KAgTcBr6 (space group P-31c) / r2SCAN+rVV10 / magnetic moment: 0.00 μB/formula unit
Sr8Co8O23 (space group Fmm2) / r2SCAN+U / magnetic moment: 1.22 μB/formula unit
MnZn2CoSe4 (space group P-42m) / PBEsol+SOC (remark: another spin order may be lower) / magnetic moment: 7.55 μB/formula unit
α-Sr2VO4 / SCAN (remark: other calculations of this phase find no net moment) / magnetic moment: 1.00 μB/formula unit
Rb4HfO4 (space group P21/c) / r2SCAN meta-GGA / magnetic moment: 0.00 μB/formula unit
Tl2PbMnO6 (space group R3) / r2SCAN meta-GGA / magnetic moment: 0.00 μB/formula unit
LaCeBe26 (space group F432) / r2SCAN meta-GGA / magnetic moment: 0.00 μB/formula unit
RbBeP (space group C2/m) / r2SCAN+rVV10 / magnetic moment: 0.00 μB/formula unit
Cu2Sb-type MnAlGe (space group P4/nmm) / DFT (PBEsol) / magnetic moment: 1.78 μB/formula unit
Zr4Co3Rh (space group R-3m) / r2SCAN meta-GGA / magnetic moment: 3.87 μB/formula unit
Co2Cu2InTl (space group P-6m2) / DFT-LDA (remark: another spin order may be lower) / magnetic moment: 2.19 μB/formula unit
Mg5Ga6O14 (space group C2/m) / r2SCAN meta-GGA / magnetic moment: 0.00 μB/formula unit
K5LiIn2NHS5 (space group Cc) / r2SCAN+rVV10 / magnetic moment: 0.00 μB/formula unit
anti-ThCr2Si2-type Gd2BiO2 / r2SCAN meta-GGA (remark: other calculations of this phase find no net moment) / magnetic moment: 14.02 μB/formula unit
LiGaV2O7 (space group C2) / r2SCAN meta-GGA / magnetic moment: 0.00 μB/formula unit
Mo2Se3S (space group P-6m2) / r2SCAN+rVV10 / magnetic moment: 0.00 μB/formula unit